Computed values

* In2TeS (R3m, No. 160), 2D slab, 2L: HSE06+D3 cleavage energy 0.2 J/m²
* Ga4GeSb2Se (I-42m, No. 121), evaluated at temperature T = 600 K: r2SCAN+rVV10 lattice thermal conductivity 4.5 W/(m K), isotopically pure lattice thermal conductivity 4.5 W/(m K), lattice thermal conductivity in 100 nm grains 2.8 W/(m K), lattice thermal diffusivity 2.9 mm²/s, isochoric heat capacity 1.57 MJ/(m³ K), heat capacity weighted anharmonic linewidth percent of frequency 2.1
* Al2V4O9 (C2/c, No. 15): r2SCAN+U density 4.63 g/cm³
* tetragonal TiH2(101) deposited on orthorhombic Cr3C2(001): r2SCAN+rVV10 work of separation 3.42 J/m², shortest distance across 1.69 Å, contact potential -0.591 eV
* HfAlNbN3 (P3m1, No. 156): r2SCAN volume 10 Å³ per atom
* 1T'-MoTe2(001) deposited on rhombohedral LiPb(11-20): r2SCAN+rVV10 work of separation 0.502 J/m², shortest distance across 2.84 Å, contact potential 0.881 eV
* ScZrZn2 (Fm-3m, No. 225), neutral Zr-on-Sc antisite, 32-atom supercell, referenced to the pure elements: PBEsol formation energy 0.1 eV
* MgSnSb2 (I-42d), temperature: 300: derived from AMSET without the carriers' screening of phonons (r2SCAN's bands fitted to HSE06's, with spin-orbit coupling), and from the phonons' Boltzmann equation (r2SCAN+rVV10) peak figure of merit with holes at 600 K for the lattice scaled from 300 K 0.37
* YPO4 (P21/c), electrons: HSE06+SOC Seebeck coefficient at 900 K (doping 1e+18 per cm³) -776 μV/K, Seebeck coefficient at 900 K (doping 1e+19 per cm³) -578 μV/K, Seebeck coefficient at 900 K (doping 1e+20 per cm³) -381 μV/K, Seebeck coefficient at 900 K (doping 1e+21 per cm³) -194 μV/K
* Cs4Mg3H10 (Cmce), holes: r2SCAN+SOC Seebeck coefficient at 300 K (doping 1e+18 per cm³) 652 μV/K, Seebeck coefficient at 300 K (doping 1e+19 per cm³) 454 μV/K, Seebeck coefficient at 300 K (doping 1e+20 per cm³) 260 μV/K, Seebeck coefficient at 300 K (doping 1e+21 per cm³) 99 μV/K
* ZrTiVN4 (Cmc21, No. 36): HSE06 formation energy -1.4 eV per atom
* Sc4HfTaCo6 (I4/mmm, No. 139): r2SCAN+rVV10 (remark: doubtful: it includes the strain energy of another functional's geometry) formation energy -0.3 eV per atom
* rock-salt LaBi(100) deposited on kesterite Cu2ZnSnS4(100): r2SCAN+rVV10 (remark: this method failed a lab check: work of separation) work of separation 1.06 J/m²
* CaRuAs2 (P4/nmm, No. 129), Mössbauer hyperfine parameters of 99Ru: r2SCAN isomer shift against Ru metal (Ru) -0.47 mm/s, quadrupole coupling (Ru) 0.38 mm/s, field gradient Vzz (Ru) 4.91 ×10²¹ V/m², field gradient's asymmetry (Ru) 0.00
* Co5NiPt4 (Pmmm, No. 47): r2SCAN shear modulus 92.9 GPa, Young's modulus 245 GPa, Poisson ratio 0.32, density 14.6 g/cm³, hydrostatic bulk modulus 226 GPa, universal anisotropy index 2.0
* K3Y2BiO6 (C2/m, No. 12): r2SCAN energy above hull 25 meV/atom, cohesive energy 4.99 eV/atom, density 5.05 g/cm³, formation energy with spin-orbit coupling -2.445 eV/atom
* ScRe2 on AlN(0001): r2SCAN with HSE06 band edges (remark: this method failed its lab check) electron barrier 2.58 eV, hole barrier 3.02 eV
* tetragonal AlInP2(100) [zincblende (110)] deposited on tetragonal Cs2HgO2(110): r2SCAN+rVV10 work of separation 0.690 J/m², shortest distance across 1.74 Å, interface dipole 2.03 eV
* C8HCsN4O2 (P-1, No. 2): r2SCAN+rVV10 and r2SCAN hole Frohlich coupling 7.20, mean longitudinal polar phonon 24 meV
* KNaSr2Cl6 (R3, No. 146), uniaxial [11-20] strain of +2.25%: PBEsol volume 31 Å³ per atom
* pentaniobium trisilicide (Nb5Si3) (I4/mcm, No. 140): r2SCAN formation energy -0.7 eV per atom; vs measured: formation enthalpy = -486 kJ/mol, or -0.629 eV/atom (298 K)
* AgAuTe2 (Immm, No. 71): r2SCAN+rVV10 interband ε2 (3 eV) 9.4, interband ε2 (5 eV) 8.0
* Co3AuN (Pm-3m, No. 221): r2SCAN volume 11 Å³ per atom
* ZrAgAl2 (P4/mmm, No. 123): optB88-vdW (remark: without LO-TO splitting) highest zone-center phonon 294 cm⁻¹